formula	space group	functional	U spin moment magnitude (with SOC) [Bohr magnetons]	Np spin moment magnitude (with SOC) [Bohr magnetons]	total spin magnetic moment with spin-orbit coupling [μB per formula unit]
Tl3UNp3S8	R-3m, No. 166	r2SCAN+rVV10	1.99	3.41	13.47